| Formula | Symmetry | Theory | Unit cell volume (hexagonal axes, 12 atoms) [Å³] |
|---|---|---|---|
| CdHgSeTe | R3m | HSE06 | 387.4 |